Calculated properties

YMnGaO$_{5}$ [Pbam] | r²SCAN+U | total spin moment per formula unit 3.00 μB